First-principles data

| crystal | symmetry | theory | result |
|---|---|---|---|
| monoclinic La2MgVO6 | P2_1/c, No. 14 | r2SCAN+U | unit cell volume (Z = 2) 241.2 Å³ |
| PtPdNi2Si4 | Pm | DFT-PBEsol | unit cell volume (16 atoms) 212.6 Å³ |
| Ba4Mn3ZrO12 | R-3m | r2SCAN+U | unit cell volume (hexagonal axes, Z = 3) 804.6 Å³; volume per atom 13.41 Å³ |
| Pt2NiAl | P4/mmm | DFT-PBEsol | unit cell volume 53.40 Å³; number of formula units Z 1 |
| monoclinic FePd2Pt | P2_1/m, No. 11 | DFT-r2SCAN | unit cell volume 116.1 Å³; number of formula units Z 2 |
| monoclinic AlGaS3 | Cc, No. 9 | DFT-PBEsol | unit cell volume (Z = 4) 426.3 Å³ |
| trigonal Pt4Cu7Au | P-3m1, No. 164 | DFT-r2SCAN | unit cell volume (Z = 1) 162.1 Å³; volume per atom 13.51 Å³ |
| hexagonal W2RuAl3 | P6_3/mmc, No. 194 | MACE-MPA-0 (machine-learned potential) | unit cell volume 174.3 Å³; number of atoms in the cell 12; volume per atom 14.53 Å³ |
| monoclinic BaPaF7 | P2_1/m, No. 11 | DFT-r2SCAN | unit cell volume 281.7 Å³; number of formula units Z 2 |
| CdMgO2 | P4/mmm | TM | unit cell volume 46.74 Å³; number of formula units Z 1 |
| orthorhombic La4Sn9Ge | Amm2, No. 38 | DFT-r2SCAN | unit cell volume 785.1 Å³; number of formula units Z 2 |
| CaAl2SnO6 | R3 | r2SCAN+D3(BJ) | unit cell volume (hexagonal axes) 305.2 Å³; number of formula units Z 3 |